With PET-OMat-S (machine-learned potential), we obtain for Mn2Co4AlGe [#123] a conventional cell volume of 93.15 Å³, a number of atoms in the cell of 8 and a volume per atom of 11.64 Å³.
Calculations on LaOBr [P4/nmm] with r2SCAN+rVV10 yield a conventional cell volume (6 atoms) of 127.3 Å³.